{"formula": "triclinic Na2SbO(OH)5", "sg": "P-1", "case": "121Sb Mössbauer spectrum", "xc": "r²SCAN", "Sb isomer shift relative to InSb [mm/s]": 8.18, "eQV_zz(Sb) [mm/s]": 4.86, "Vzz(Sb) [×10²¹ V/m²]": -11.1, "(Vxx − Vyy)/Vzz at the Sb site": 0.25}
{"formula": "orthorhombic Sr2Au3Sb", "sg": "Fmmm", "case": "121Sb Mössbauer spectrum", "xc": "r²SCAN", "Sb isomer shift relative to InSb [mm/s]": 0.53, "eQV_zz(Sb) [mm/s]": 7.65, "Vzz(Sb) [×10²¹ V/m²]": -17.5, "(Vxx − Vyy)/Vzz at the Sb site": 0.03}
{"formula": "tetragonal ordered In0.5Al0.5Sb", "sg": "P-4m2", "case": "121Sb Mössbauer spectrum", "xc": "r2SCAN+rVV10", "Sb isomer shift relative to InSb [mm/s]": 0.97, "eQV_zz(Sb) [mm/s]": 1.26, "Vzz(Sb) [×10²¹ V/m²]": -2.88, "(Vxx − Vyy)/Vzz at the Sb site": 0.67}
{"formula": "orthorhombic BiIn2SbO8", "sg": "Cmmm", "case": "121Sb Mössbauer spectrum", "xc": "r²SCAN", "Sb isomer shift relative to InSb [mm/s]": 7.99, "eQV_zz(Sb) [mm/s]": -4.43, "Vzz(Sb) [×10²¹ V/m²]": 10.1, "(Vxx − Vyy)/Vzz at the Sb site": 0.95}
{"formula": "Sr2YbSbBr3", "sg": "P4/mmm", "case": "121Sb Mössbauer spectrum", "xc": "r2SCAN+rVV10", "Sb isomer shift relative to InSb [mm/s]": 1.71, "eQV_zz(Sb) [mm/s]": -2.05, "Vzz(Sb) [×10²¹ V/m²]": 4.67, "(Vxx − Vyy)/Vzz at the Sb site": 0.00}
{"formula": "Ra2EuSbO6", "sg": "Fm-3m", "case": "121Sb Mössbauer spectrum", "xc": "r²SCAN", "Sb isomer shift relative to InSb [mm/s]": 8.02, "eQV_zz(Sb) [mm/s]": 0.02, "Vzz(Sb) [×10²¹ V/m²]": -0.051, "(Vxx − Vyy)/Vzz at the Sb site": 0.00}
{"formula": "orthorhombic Ta3CSb", "sg": "Cmcm", "case": "121Sb Mössbauer spectrum", "xc": "r²SCAN", "Sb isomer shift relative to InSb [mm/s]": 2.45, "eQV_zz(Sb) [mm/s]": -1.52, "Vzz(Sb) [×10²¹ V/m²]": 3.46, "(Vxx − Vyy)/Vzz at the Sb site": 0.11}
{"formula": "rhombohedral ordered ScSb0.5P0.5", "sg": "R-3m", "case": "121Sb Mössbauer spectrum", "xc": "r²SCAN", "Sb isomer shift relative to InSb [mm/s]": 1.09, "eQV_zz(Sb) [mm/s]": 1.81, "Vzz(Sb) [×10²¹ V/m²]": -4.14, "(Vxx − Vyy)/Vzz at the Sb site": 0.00}